Ga2O6BrCl (R3m) by HSE => volume of the conventional unit cell (hexagonal axes) 551.6 Å³, number of formula units Z 3
HfReSn2S8 (C2/m) by DFT-LDA => unit cell volume 519.3 Å³, number of formula units Z 2
SrIn2O4 (Pnma) by r²SCAN => cell volume V 372.1 Å³, number of formula units Z 4, volume per atom 13.29 Å³
AuCu2Al3 (P4/mmm) by EAM (force field) => cell volume V 94.15 Å³, number of atoms in the cell 6
MgTiCu4 (#65) by GGA-PBEsol => conventional cell volume 157.2 Å³, number of formula units Z 2, volume per atom 13.10 Å³
SrGeS2 (#166) by GGA-PBEsol => cell volume V (hexagonal axes, 12 atoms) 277.4 Å³
HfMoCN (#156) by WC => cell volume V 43.34 Å³, number of atoms in the cell 4
scheelite-type yttrium orthovanadate by r²SCAN => volume of the unit cell (24 atoms) 283.9 Å³, volume per atom 11.83 Å³
ScAlO3 (R3c) by GGA-PBEsol => cell volume (hexagonal axes) 295.0 Å³, number of formula units Z 6
Ta4AlW5 (#123) by r²SCAN+rVV10 => cell volume V (10 atoms) 164.0 Å³
B4 magnesium sulphide by LAK => cell volume 90.62 Å³, number of formula units Z 2
NaSrSb (#129) by r²SCAN => unit-cell volume (Z = 2) 194.0 Å³